DFT results

Task: estimate the an optimally tuned hybrid (PBE-based) result for tetrathallium mercury hexaiodide (P4/mnc).
Answer: tuned fraction of short-range exact exchange 37.5 % and spread Ω of the Wannier function used in the optimal tuning 5.36 Å²

Q: What does an optimally tuned hybrid (PBE-based) give for NaCaBiSe3 (Cm)?
A: The tuned fraction of short-range exact exchange is 31.1 % and the spread Ω of the Wannier function used in the optimal tuning is 2.41 Å².